First-principles data

When TlF (thallium fluoride) [Pbcm, no. 57] is calculated with r2SCAN+rVV10, the constant-volume specific heat capacity at 298 K is 0.215 J/(g K).